DFT results

Within r²SCAN, tetragonal CuTiMg (P4/nmm) is found to have a net magnetic moment of 0.00 μB per formula unit.
tetragonal AlCsTe2 (I-42d) was studied in r²SCAN+rVV10, where its net magnetic moment equals 0.00 μB per formula unit.
trigonal Ag7Pt5 (P-3m1) was studied in vdW-DF3-opt2, where its net magnetic moment equals 0.00 μB per formula unit.
Y3Au4Ga4 (Immm) was studied in r²SCAN, where its net magnetic moment equals 0.00 μB per formula unit.
orthorhombic Ru2Er3Ge2Si (Cmcm) was studied in r²SCAN (remark: 4f moments left out), where its net magnetic moment equals 0.00 μB per formula unit.
tetragonal GaCr2Ta (P4/mmm) was studied in GGA-PBEsol (remark: another spin order may be lower), where its net magnetic moment equals 2.44 μB per formula unit.
Within GGA-PBEsol, orthorhombic Co2NbYGe2Si2 (Immm) is found to have a net magnetic moment of 0.00 μB per formula unit.
rhombohedral GaFe8 (R-3) was studied in r²SCAN, where its net magnetic moment equals 20.4 μB per formula unit.
V4Ni8CuB2 (I-42m) was studied in GGA-PBE (remark: another spin order may be lower), where its net magnetic moment equals 5.13 μB per formula unit.
monoclinic NaSbSeS (Cc) was studied in r²SCAN+rVV10, where its net magnetic moment equals 0.00 μB per formula unit.
Within r²SCAN+rVV10, chalcopyrite CuBSe2 is found to have a net magnetic moment of 0.00 μB per formula unit.
monoclinic Mn2Ti7Na2O19 (C2/m) was studied in PBE+U, where its net magnetic moment equals 0.00 μB per formula unit.
Within GGA-PBE, rhombohedral LaCeH4 (R-3m) (remark: another spin order may be lower) is found to have a net magnetic moment of 0.88 μB per formula unit.
tetragonal Au3Pd4Mn (I4/mmm) was studied in r²SCAN (remark: the magnetic order is undecided), where its net magnetic moment equals 4.75 μB per formula unit.
orthorhombic Ag2Na2O3 (Pmma) was studied in r²SCAN, where its net magnetic moment equals 0.00 μB per formula unit.
Within r²SCAN, rhombohedral Ag2PdLi2 (R-3m) is found to have a net magnetic moment of 0.00 μB per formula unit.